{"formula": "tetragonal NbP (001) grown on cubic MgAg (100)", "xc": "r²SCAN+rVV10", "minimum interfacial distance [Å]": 2.84}
{"formula": "NiRb₂Sb₂", "sg": "Cmcm", "xc": "r²SCAN+rVV10", "V/N [Å³/atom]": 33}
{"formula": "Ba3CaBi2O9", "sg": "P-3m1", "xc": "DFT-r2SCAN", "minimum Bi–O interatomic distance [Å]": 2.04, "minimum Ca–O interatomic distance [Å]": 2.24, "minimum Ba–O interatomic distance [Å]": 2.99}
{"formula": "Ga₂MgGeN₄", "sg": "I-42m", "xc": "DFT-PBEsol", "V/N [Å³/atom]": 12}
{"formula": "RuTi₆As₂", "sg": "P-62m", "xc": "DFT-r2SCAN", "hyperbolic window width [eV]": 0.00, "average interband ε₂ between 800 and 2500 nm": 45}
{"formula": "NpAlBa₂S₆", "sg": "Fm-3m", "xc": "DFT-r2SCAN", "calculated energy gap including spin-orbit interaction [eV]": 0.00}
{"formula": "RhFeCoS₄", "sg": "P4₁22", "xc": "DFT-HSE06", "calculated E_gap [eV]": 1.1}
{"formula": "Sr3LaAl8", "sg": "R3m", "xc": "DFT-r2SCAN", "density of electronic states at εF [per eV per atom]": 0.40}
{"formula": "M-YTaO4", "sg": "C2/c", "case": "at 600 K", "xc": "DFT-r2SCAN", "κL [W/m-K]": 3.1, "lattice thermal conductivity without isotope scattering [W/m-K]": 3.1, "phonon thermal conductivity for a grain size of 100 nm [W/m-K]": 2.6, "phonon thermal diffusivity Dph [mm²/s]": 0.98, "CV/V [MJ/(m³ K)]": 3.11, "anharmonic linewidth/frequency (heat-capacity-weighted, %)": 4.7}
{"formula": "MgTiO3", "sg": "P-1", "case": "(001) surface, 10.1 Å film", "xc": "DFT-HSE06", "surface energy [J/m2]": 0.7}
{"formula": "CuC₄N₂H₄Cl₂", "sg": "C2/m", "xc": "PBEsol+DMFT", "long-time d-shell moment in the paramagnet (maximum over sites) [Bohr magnetons]": 0.743, "largest instantaneous d-electron local moment [Bohr magnetons]": 0.879}
{"formula": "Ti₃Sr₂O₈", "sg": "C2/m", "xc": "r²SCAN+U", "ΔEf [eV/atom]": -3.4}
{"formula": "Ga₃AgY", "sg": "I-4m2", "xc": "DFT-r2SCAN", "average interband ε₂ between 800 and 2500 nm": 33}
{"formula": "triclinic WCuO₄", "xc": "r²SCAN0", "remark": "in its own antiferromagnetic order", "net magnetic moment μ [μB/atom]": 0.0}
{"formula": "Al₄Ir₅RuMo₂", "sg": "I4/mmm", "case": "+0.8% uniaxial strain along [100]", "xc": "optB88-vdW", "N(E) within ~0.4 eV of EF [states/eV per atom]": 0.324}
{"formula": "ZrLiCsF₆", "sg": "P312", "xc": "SevenNet-0 (machine-learned potential)", "bulk elastic modulus [GPa]": 22}